Calculated properties

The 151Eu Mössbauer resonance in cesium strontium europium antimonide Cs2SrEuSb2 [P-4m2] was studied in r²SCAN+rVV10, where its isomer shift (IS) at the Eu site relative to EuF3 equals -10.1 mm/s, its electric quadrupole interaction parameter eQV_zz for europium equals 8.29 mm/s, its main component Vzz of the EFG tensor at Eu equals 6.60 ×10²¹ V/m² and its quadrupole asymmetry parameter for europium equals 0.00.
The 151Eu Mössbauer resonance in europium cadmium arsenide EuCd2As2 [P-3m1] was studied in r²SCAN+rVV10, where its isomer shift (IS) at the Eu site relative to EuF3 equals -11.4 mm/s, its electric quadrupole interaction parameter eQV_zz for europium equals 2.01 mm/s, its main component Vzz of the EFG tensor at Eu equals 1.60 ×10²¹ V/m² and its quadrupole asymmetry parameter for europium equals 0.00.